DFT results

formula; symmetry; method; remark; result
Lu2MnO4; Fd-3m; r²SCAN+U; -; volume of the unit cell (Z = 8) 780.1 Å³
In; Cmcm; r²SCAN; -; "cell volume (4 atoms) 106.3 Å³; volume per atom 26.57 Å³"
C10H24Cu2N4O8; P-1, No. 2; r²SCAN+D3(BJ); not the ground state; "cell volume 398.3 Å³; number of atoms in the cell 48"
In5PAs4; Imm2, No. 44; GGA-PBEsol; -; "unit-cell volume 549.6 Å³; number of formula units Z 2; volume per atom 27.48 Å³"
MnGa2Si3; Pmm2, No. 25; r²SCAN; -; "cell volume V 1381 Å³; number of atoms in the cell 78"
magnesium fluorosilicate (MgSiF6); R-3, No. 148; r²SCAN0; -; unit-cell volume (hexagonal axes, Z = 3) 267.1 Å³
In2GaAs3; P3m1; MACE-MPA-0 (machine-learned potential); -; "volume of the unit cell 167.0 Å³; number of atoms in the cell 6"
BaAcScHfO6; R3, No. 146; HSE; -; unit cell volume (hexagonal axes, Z = 3) 424.8 Å³
In2GaAl3As6; Cm, No. 8; r²SCAN; -; volume of the conventional unit cell (Z = 2) 590.0 Å³
ZrTiSe3S; Amm2, No. 38; MACE-MPA-0 (machine-learned potential); -; "volume of the conventional unit cell 289.3 Å³; number of atoms in the cell 12"
CaGa4; C2/m, No. 12; GGA-PBE; -; unit cell volume (10 atoms) 207.2 Å³
cadmium diarsenide (CdAs2); I4122, No. 98; WC; -; unit cell volume (12 atoms) 295.1 Å³
MgCdSeTe; Pmm2, No. 25; GGA-PBEsol; -; unit cell volume (4 atoms) 121.4 Å³
Ba2GaAl; R3m; r²SCAN; -; "unit cell volume (hexagonal axes) 485.8 Å³; number of formula units Z 3"
CrRh6Cu; P4/mmm, No. 123; r²SCAN; -; "volume of the conventional unit cell (8 atoms) 107.1 Å³; volume per atom 13.39 Å³"
BaPtSi2; Pmmn, No. 59; revTPSS; -; cell volume (8 atoms) 176.7 Å³
Sc3AlO; Pm-3m, No. 221; PET-OMAD-S (machine-learned potential); -; conventional cell volume (5 atoms) 81.65 Å³
Rb3Al2H9; P63/mmc, No. 194; r²SCAN; -; "conventional cell volume (Z = 2) 441.0 Å³; volume per atom 15.75 Å³"
triiron nitride (Fe3N); P-6m2, No. 187; MACE-MPA-0 (machine-learned potential); -; "unit cell volume 39.00 Å³; number of atoms in the cell 4"
rocksalt sodium bromide; Fm-3m, No. 225; TPSS; -; conventional cell volume (8 atoms) 219.3 Å³
Hf2TaC; P-1; r²SCAN; -; cell volume (Z = 20) 1343 Å³
AgCd2GaS4; Pmn21, No. 31; r²SCAN; -; unit cell volume (Z = 2) 375.2 Å³
MgP2Cr2O10; P1; PET-OMat-S (machine-learned potential); -; "volume of the conventional unit cell 172.5 Å³; number of formula units Z 1"
copper(II) molybdate-III; -; r²SCAN+U; -; "conventional cell volume 133.9 Å³; number of formula units Z 2"